According to r2SCAN+rVV10, Hf2Sb3Te in Cm has a calculated band gap including spin-orbit coupling of 0.00 eV. According to r2SCAN, AlPt2PdZr3Mg2 in Amm2, No. 38 has a calculated band gap including spin-orbit coupling of 0.00 eV. At the r2SCAN level, CuPt4Nb5 in P4/mmm, No. 123 shows a calculated band gap including spin-orbit coupling of 0.00 eV. At the HSE06 level, InSc3S6 in I41/amd, No. 141 shows a calculated band gap including spin-orbit coupling of 1.84 eV, a density ρ of 3.19 g/cm^3 and an energy above the lowest-energy combination of other phases of 6 meV atom⁻¹.